- bismuth nickel oxide (BiNiO₃) (R-3): r2SCAN+U shear modulus 48.8 GPa, Young's modulus 131 GPa, Poisson ratio 0.34, density 8.35 g/cm³, hydrostatic bulk modulus 137 GPa, universal anisotropy index 0.35
- Pd₆As₂Se (C2/m): r2SCAN plasma frequency 3.87 eV, rms Fermi velocity 4.59 ×10⁵ m/s, resistivity times mean free path 16.0 ×10⁻¹⁶ Ω m², lowest plasma frequency 3.00 eV, highest plasma frequency 4.26 eV, resistivity times mean free path along best axis 13.1 ×10⁻¹⁶ Ω m²
- Ba₂Cu(OH)₆(10-1) surface (P2₁/c), outermost layer H, subsurface O: r2SCAN moment within spheres of topmost atoms (Cu) 0.66 μB
- BaAg₇Al₅ intermetallic (Imm2): r2SCAN permittivity at 633 nm (ε1) -13, permittivity at 633 nm (ε2) 21